{"formula": "hexagonal Ni5O4S", "sg": "P6_3/mmc", "case": "compare: mixture", "xc": "RPBE against the same mixture relaxed again", "RPBE formation energy with respect to the mixture of competing phases [meV atom⁻¹]": 54}